Computed values

hexagonal ZnIn2SnO6 [P-6m2, no. 187] by DFT-LDA => volume of the unit cell (Z = 1) 124.0 Å³